compound; symmetry; case; method; r2SCAN+U BTE 4ph share of heat-carrying phonon scattering at T = 300 K [%]; r2SCAN+U BTE phonon MFP at 50% thermal conductivity accumulation at 300 K [nm]
cubic V2SiO4; Fd-3m; temperature: 300, grain: 20; r2SCAN+U; 8.4; 93.7